DFT results

monoclinic Mg3GaN3 (magnesium gallium nitride) (#12); r²SCAN; magnetic moment: 0.00 μB per formula unit
orthorhombic PbSn3O8 (lead tin oxide) (#71); r²SCAN+rVV10; total spin moment per formula unit: 0.00 μB
rhombohedral Cs3Cr2Br9 (cesium chromium bromide) (#160); GGA-PBE; net moment: 0.00 μB/formula unit
hexagonal intermetallic HfAuGa (#187); r²SCAN; total magnetic moment: 0.00 μB/formula unit